{"compound": "AlSiO₃", "space_group": "P-31m", "system": "n-type conduction", "method": "r²SCAN+SOC", "600 K Seebeck coefficient when doped to 1e+18 carriers per cubic centimeter [uV/K]": -852, "600 K Seebeck coefficient when doped to 1e+19 carriers per cubic centimeter [uV/K]": -654, "600 K Seebeck coefficient when doped to 1e+20 carriers per cubic centimeter [uV/K]": -456, "600 K Seebeck coefficient when doped to 1e+21 carriers per cubic centimeter [uV/K]": -260}
{"compound": "cobalt hydroxybromide", "space_group": "C2/m", "method": "r²SCAN+U and HSE06", "ε_inf": 3.25, "ε_ion": 2.68, "real part of the refractive index": 1.80, "linear birefringence": 0.041, "R (below E_g)": 0.082, "electronic contribution to the polarizability [Å³ per formula unit]": 10.6}
{"compound": "LaYO₃(100) on an AlInP₂(001) [zincblende (100)] substrate", "method": "r²SCAN+rVV10", "work of separation [J/m²]": 0.95, "shortest interatomic distance across the interface [Å]": 2.13, "interface dipole Δ [eV]": -1.06}
{"compound": "CsHfO2F", "space_group": "P4/mmm", "method": "the Bethe-Salpeter equation (on r²SCAN's bands)", "E_b^BSE (lowest singlet exciton) [eV]": 0.691, "E(first bright exciton) − E(S_1) [meV]": 411, "E(first non-dark singlet) − E(S_1) [meV]": 411, "first bright exciton's total oscillator strength [per nm³]": 2.91, "oscillator strength of the first bright exciton along its strongest polarization direction [per nm³]": 4.4, "E(S_1) − E(T_1) [meV]": 18.5}
{"compound": "Sn₆S₅Se", "space_group": "P-3m1", "method": "HSE03", "computed band gap [eV]": 0.00}
{"compound": "HZO", "space_group": "Pc", "system": "pair made of a W dopant on a Hf site and a Si dopant on a Hf site, chemically ordered alloy", "method": "DFT-HSE06", "remark": "some electrons of Si_Hf–W_Hf(-3) may be the host's own; some electrons of Si_Hf–W_Hf(-6) may be the host's own; Si_Hf–W_Hf(-6) may not be converged; the host may rearrange around Si_Hf–W_Hf(-6)", "(-3/-6) level relative to the valence band maximum [eV]": 5.33, "(-3/-6) level's depth below the conduction band minimum [eV]": 0.26}
{"compound": "NaCaF3", "space_group": "Pnma", "method": "DFT-r2SCAN", "electron effective mass m* [m_e]": 0.58}
{"compound": "RbCuSbCl6", "space_group": "P1", "method": "r²SCAN+rVV10", "net magnetic moment μ [μ_B/atom]": 0.00}
{"compound": "CaLaBiTe", "space_group": "R3m", "system": "holes", "method": "r²SCAN+SOC", "remark": "The undoped crystal's own electrons and holes change the coefficient by 10 μV/K or more up to 10¹⁹ per cm³ at 300 K, up to 10¹⁹ at 600 K and up to 10²⁰ at 900 K, and the second set's often at heavier doping and lower temperature too. Those values, of which some even have their sign reversed, hang on the gap, and on giving electrons and holes the same relaxation time. r2SCAN usually makes a gap too narrow. HSE06 gives these bands a gap of 0.14 eV", "300 K Seebeck coefficient when doped to 1e+18 carriers per cubic centimeter [uV/K]": 19, "300 K Seebeck coefficient when doped to 1e+19 carriers per cubic centimeter [uV/K]": 186, "300 K Seebeck coefficient when doped to 1e+20 carriers per cubic centimeter [uV/K]": 83, "300 K Seebeck coefficient when doped to 1e+21 carriers per cubic centimeter [uV/K]": 26}
{"compound": "Zn₂HgTe₃", "space_group": "Cc", "system": "missing Zn atom, lattice site 4a (0.0 0.25 0.5), growth environment most favourable for its incorporation", "method": "r²SCAN+rVV10 with HSE06 band edges", "defect formation energy ΔH_D,q (q = +2, E_F = E_V) [eV]": 1.83, "defect formation energy ΔH_D,q (q = 0, E_F = E_V) [eV]": 1.76, "defect formation energy ΔH_D,q (q = -1, E_F = E_V) [eV]": 1.79, "defect formation energy ΔH_D,q (q = -2, E_F = E_V) [eV]": 1.90}
{"compound": "BaI2F8", "space_group": "I-4", "method": "DFT-r2SCAN", "first-neighbor distance r(I–F) [Å]": 2.02, "first-neighbor distance r(Ba–F) [Å]": 2.66}
{"compound": "L21 GaMnNi₂", "experiment": "density = 8.1 g/cm³ (cubic austenite, single crystal, composition close to stoichiometric)", "method": "DFT-r2SCAN", "remark": "elastically unstable", "ρ_calc [g/cm3]": 8.37}
{"compound": "GdWN3", "space_group": "Pna21", "method": "DFT-r2SCAN", "B_0 [GPa]": 199}
{"compound": "I4mm Pb2ZrTiO6(110) [perovskite (100)] on Fd-3m Ge(110), fit 3", "method": "r²SCAN+rVV10", "work of separation [J/m²]": 0.963, "shortest interatomic distance across the interface [Å]": 1.83, "interface dipole Δ [eV]": -1.95}
{"compound": "Sn₄GaIn₃", "space_group": "P4/mmm", "method": "DFT-r2SCAN", "B_0 [GPa]": 47}
{"compound": "InBiSe₂", "space_group": "R3m", "method": "r²SCAN+SOC", "remark": "The undoped crystal's own electrons and holes change the coefficient by 10 μV/K or more up to 10¹⁸ per cm³ at 300 K, up to 10¹⁹ at 600 K and up to 10²⁰ at 900 K, and the second set's often at heavier doping and lower temperature too. Those values hang on the gap, and on giving electrons and holes the same relaxation time. r2SCAN usually makes a gap too narrow. HSE06 gives these bands a gap of 0.20 eV", "undoped conductivity σ divided by scattering time τ at 300 K [×10¹⁸ per Ω m s]": 0.041, "undoped conductivity σ divided by scattering time τ at 600 K [×10¹⁸ per Ω m s]": 0.83, "undoped conductivity σ divided by scattering time τ at 900 K [×10¹⁸ per Ω m s]": 3.4}
{"compound": "Mn₆ScGe₆", "space_group": "P6/mmm", "method": "DFT-r2SCAN", "net magnetic moment μ [μ_B/atom]": 0.00}
{"compound": "cubic GaN(100) on top of ZnIn₂Te₄(100)", "method": "r²SCAN+rVV10 with HSE06 band edges", "valence band lineup (GaN measured from ZnIn₂Te₄) [eV]": -1.29, "conduction band lineup (GaN measured from ZnIn₂Te₄) [eV]": 0.27}
{"compound": "LiMnP2O7", "space_group": "C2", "method": "r²SCAN+U", "heat of formation [eV per atom]": -2.44}
{"compound": "Y2Ru3Si", "space_group": "R-3m", "method": "DFT-r2SCAN", "mean net atomic charge of Y from Bader analysis [e]": 1.56, "mean net atomic charge of Ru from Bader analysis [e]": -0.97, "mean net atomic charge of Si from Bader analysis [e]": -0.20}
{"compound": "MoLaGe₃", "space_group": "P6₃/mmc", "method": "DFT-r2SCAN", "shortest Ge–Ge bond length [Å]": 2.55, "first-neighbor distance r(Mo–Ge) [Å]": 2.60, "first-neighbor distance r(La–Ge) [Å]": 3.16}
{"compound": "C₁₇H₁₅CdNO₆", "space_group": "C2/c", "method": "r²SCAN+rVV10", "energy separation between the two highest valence bands [eV]": 0.00}
{"compound": "Mg₄K₂Cs₃F₁₃", "space_group": "I4/mmm", "method": "r²SCAN+rVV10", "ρ_calc [g/cm3]": 4.24, "decomposition energy (negative if stable) [meV per atom]": 16, "atomisation energy per atom [eV per atom]": 4.57}
{"compound": "Ba2MgRhO6", "space_group": "Fm-3m", "method": "DFT-r2SCAN", "modulus of rigidity [GPa]": 78.3, "Young's modulus [GPa]": 196, "Poisson's ratio ν": 0.25, "ρ_calc [g/cm3]": 6.31, "modulus of hydrostatic compression [GPa]": 130, "universal anisotropic index": 0.11}